* orthorhombic Sb$_{2}$Se$_{3}$(100)/cubic BP(110) junction: r2SCAN+rVV10 with HSE06 band edges valence offset (film less substrate) 0.16 eV, conduction offset (film less substrate) -0.45 eV
* SrB4O6F2 in P-1: r²SCAN energy of formation -2.96 eV per atom
* barium platinum phosphide Ba$_{2}$PtP$_{3}$ in #14: r2SCAN+rVV10 states at the Fermi level per eV per atom of its element (Ba 5d) 0.31, states at the Fermi level per eV per atom of its element (Pt 5d) 0.41, states at the Fermi level per eV per atom of its element (P 3p) 0.44
* MgPd$_{4}$Au$_{3}$ intermetallic in #139, (101) surface, Pd-terminated, with Au and Pd beneath and, on the other side, Au-terminated, with Pd and Mg beneath: r²SCAN mean surface energy 1.55 J/m², mean tensile surface stress averaged over directions 1.4 N/m
* RbNa2B6O10Br in Pnma: r²SCAN electrons per atom (filled shells, Rb 4p) 6.0, band centre from the valence band top (filled shells, Rb 4p) -8.68 eV, electrons per atom (filled shells, B 2p) 1.1, band centre from the valence band top (filled shells, B 2p) -5.28 eV, electrons per atom (filled shells, O 2p) 4.9, band centre from the valence band top (filled shells, O 2p) -3.18 eV
* Si$_{19}$Sb$_{43}$Te$_{10}$Se$_{28}$ glass: r2SCAN+rVV10 (remark: a learned potential made the glass; its conductivities tend to be high) Cahill-Pohl minimum thermal conductivity at 300 K 0.30 W/(m K), Cahill-Pohl minimum thermal conductivity at high temperature 0.30 W/(m K), longitudinal speed of sound 2.51 km/s, transverse speed of sound 1.42 km/s
* LaZnSn intermetallic in #194, neutral Zn vacancy, Zn-rich conditions: r²SCAN defect formation energy 1.11 eV
* LaMg2Ag3 in P4/mmm: r²SCAN interband ε2 (3 eV) 6.5, interband ε2 (5 eV) 3.7